Computed values

Formula  Space group  Case  Theory  Remark  Result
HfAu4In  C2/m  -  r2SCAN  -  theoretical band gap in the presence of spin-orbit coupling 0.00 eV
Y2WO6  P2/c  electrons  HSE06 + spin-orbit coupling  The electrons are so heavy that they may hop rather than move in bands, which the calculation assumes  max. power factor/τ (T = 300 K) 9.2 ×10¹⁰ W/(m K² s); max. power factor/τ (T = 600 K) 10 ×10¹⁰ W/(m K² s); max. power factor/τ (T = 900 K) 9.2 ×10¹⁰ W/(m K² s)
amorphous Hf59La32Sr9 oxide  -  -  r²SCAN+rVV10  a learned potential made the glass  electronic contribution to the dielectric constant 4.13; static dielectric constant κ 20.7
Ac3CmZr4O14  R-3m, no. 166  -  r2SCAN  -  mean atomic volume 14.8 Å³ per atom
Ca2 Ge4 Pd3 Pt1  P-4m2, no. 115  -  r2SCAN  -  worst-axis resistivity scaling figure of merit ρ0 × λ 40.1 ×10⁻¹⁶ Ω m²
Ga2 Mg1 Ni2 Y1  P-3m1, no. 164  (10-10) surface, thickness t = 7.2 Å  vdW-DF2  -  workfunction 4.21 eV
Ag4 Ca5 Pd1  P4/mmm, no. 123  -  HISS  -  D(E) averaged from about 0.2 eV below to about 0.2 eV above EF 0.456 states/eV per atom
GdSiBO5  P21/c  -  r²SCAN+U ΔSCF, scaled to measurement  -  est. first 4f-to-5d transition energy of Ce(III) in absorption 3.67 eV
Nb2Mn3Ir  P63/mmc  -  r2SCAN  -  largest sphere-integrated spin magnetisation 3.05 Bohr magnetons; energy change from the most favourable altermagnetic order to the most favourable competing order -44 meV per magnetic atom
Bi1 In3 Te2  I4/mmm, no. 139  -  r²SCAN+rVV10  -  stiffness matrix element C11 73.7 GPa; stiffness matrix element C12 46.9 GPa; stiffness matrix element C13 23.5 GPa; stiffness matrix element C33 111 GPa; stiffness matrix element C44 17.7 GPa; stiffness matrix element C66 35.4 GPa
N6 Ta3 Y1  P2_1/m, no. 11  -  r²SCAN + spin-orbit coupling  The undoped crystal's own electrons and holes change the coefficient by 10 μV/K or more up to 10¹⁹ per cm³ at 900 K, and the second set's often at heavier doping and lower temperature too. Those values hang on the gap, and on giving electrons and holes the same relaxation time. r2SCAN usually makes a gap too narrow. HSE06 gives these bands a gap of 1.29 eV  undoped electrical conductivity over relaxation time along the best-conducting direction at 600 K 0.0032 ×10¹⁸ per Ω m s; undoped electrical conductivity over relaxation time along the best-conducting direction at 900 K 0.082 ×10¹⁸ per Ω m s; relaxation-time-normalized conductivity at 600 K (undoped, second-highest principal value) 0.0025 ×10¹⁸ per Ω m s; relaxation-time-normalized conductivity at 900 K (undoped, second-highest principal value) 0.061 ×10¹⁸ per Ω m s; intrinsic conductivity per relaxation time σ/τ at 600 K along the least conductive axis 0.0010 ×10¹⁸ per Ω m s; intrinsic conductivity per relaxation time σ/τ at 900 K along the least conductive axis 0.025 ×10¹⁸ per Ω m s
Mo4Cr2Ge3C3  C2/c  -  r2SCAN  -  magnetic moment 0.00 Bohr magnetons per atom